BaLa3Te4 [R-3m] by r2SCAN+rVV10 => ratio of the second-largest to the largest principal plasma energy 1, flat-surface solar absorptance 59 %, negative of the ratio of the real to the imaginary part of the permittivity at 300 nm 0.00
Fe6IrSi [P4/mmm] by r²SCAN => ratio of the second-largest to the largest principal plasma energy 0.95, flat-surface solar absorptance 37 %, visible light transmittance of a film 10 nm thick 21 %, negative of the ratio of the real to the imaginary part of the permittivity at 633 nm 0.27, reflectivity R(λ = 633 nm) 62 %, reflectance contrast between polarisations at 633 nm 0 points